[r²SCAN] tetragonal NiRhAl2 (space group P4/mmm, No. 123): density = 7.15 g/cm³, energy above competing phases = 24 meV/atom, cohesive energy = 5.22 eV/atom, states at Fermi level = 0.39 per eV per atom
[r2SCAN+rVV10] CeBr3F (space group Pmma): computed band gap = 0.70 eV
[r2SCAN+U] inverse trirutile Cr2TeO6, absolute temperature 300 K: cubic forces at classical thermal displacements percent of harmonic = 13, four phonon percent of heat carrying phonons scattering = 3, tunnelling percent of conductivity = 1
[r²SCAN] orthorhombic AgAu14Ge (space group Amm2, No. 38): plasma frequency = 5.67 eV, rms Fermi velocity = 8.29 ×10⁵ m/s, resistivity times mean free path = 13.6 ×10⁻¹⁶ Ω m², lowest plasma frequency = 5.40 eV, highest plasma frequency = 5.90 eV, resistivity times mean free path along best axis = 13.0 ×10⁻¹⁶ Ω m²
[r²SCAN] cubic BaCo4Sn12 (space group Im-3, No. 204): sizes of spin moments (with spin-orbit coupling, Co) = 0.91 μB
[r²SCAN] hexagonal Ca2Mg3Ir (space group P63/mmc, No. 194): elastic constant (C11) = 68.4 GPa, elastic constant (C12) = 36.6 GPa, elastic constant (C13) = 37.7 GPa, elastic constant (C33) = 98.8 GPa, elastic constant (C44) = 24.6 GPa
[rVV10] monoclinic HfSbSe4 (space group C2/m, No. 12), free-standing 2D crystal, N = 4 layers: cleavage energy = 0.41 J/m²
[r²SCAN] tetragonal Sc2MnSi2 (space group P4/mbm, No. 127): field gradient Vzz (Sc) = 0.66 ×10²¹ V/m², field gradient's asymmetry (Sc) = 0.94, quadrupole coupling size (Sc) = 3.53 MHz, highest NQR line (Sc) = 0.684 MHz, field gradient Vzz (Mn) = 4.31 ×10²¹ V/m², field gradient's asymmetry (Mn) = 0.00
[r²SCAN] cubic Ba2YOsO6 (space group Fm-3m, No. 225), absolute temperature 300 K: lattice thermal conductivity = 7.0 W/(m K), isotopically pure lattice thermal conductivity = 7.1 W/(m K), lattice thermal conductivity in 100 nm grains = 5.1 W/(m K), lattice thermal diffusivity = 3.0 mm²/s, isochoric heat capacity = 2.32 MJ/(m³ K), heat capacity weighted anharmonic linewidth percent of frequency = 1.4
[r2SCAN+rVV10 shifted to the HSE06 gap] triclinic FeIn2Te3Se (space group P1, No. 1): computed onset above band gap = 0.13 eV, onset of direct absorption at 10 per μm = 2.47 eV, direct absorption at 589 nm = 4.3 per μm, efficiency of an ideal solar cell 0.5 μm thick by direct absorption = 22.8 %
[r²SCAN] tetragonal CrRh6Al (space group P4/mmm, No. 123): field gradient Vzz (Cr) = -0.84 ×10²¹ V/m², field gradient's asymmetry (Cr) = 0.00, quadrupole coupling size (Cr) = 3.05 MHz, highest NQR line (Cr) = 1.53 MHz, field gradient Vzz (Al) = 0.18 ×10²¹ V/m², field gradient's asymmetry (Al) = 0.00
[PET-MAD-S 1.6 (machine-learned potential)] CdSiF6 (space group R-3): volume = 12.3 Å³ per atom